r²SCAN run on Li5YS4 (space group P2/m) finished: total magnetic moment per formula unit = 0.00 μB
GGA-PBE run on Ba2Au2O5 (space group P42/m) finished: total magnetic moment per formula unit = 0.00 μB
optPBE-vdW run on MnInF6 (space group R-3m) (remark: another spin order may be lower) finished: total magnetic moment per formula unit = 2.34 μB
GGA-PBEsol run on Ta2B2N (space group P-6m2) finished: total magnetic moment per formula unit = 0.00 μB